formula & space group & case & theory & average volume per atom [Å³/atom] \\
\hline
Ag5Ca2Zn2 & P4/mmm & - & r2SCAN meta-GGA & 20.1 \\
Cd3Te5Zn2 & I-4m2 & - & PET-OMat-S (machine-learned potential) & 33.5 \\
BiTe2Th3 & P-3m1 & - & r²SCAN+rVV10 & 29.0 \\
CuMoNbTi & Pmmm & biaxially strained by +0.5% in the (001) plane & SevenNet-l3i5 (machine-learned potential) & 15.8 \\